DFT results

- Ba1 In7 Sn5 (Imm2, no. 44): r²SCAN E_hull 140 meV/atom, cohesive energy Ec 2.76 eV per atom, density of states at the Fermi energy 0.45 per eV per atom, bare Sommerfeld coefficient 13.7 mJ/(mol K²), mass density 6.70 g/cm^3, formation enthalpy with spin-orbit coupling -0.060 eV per atom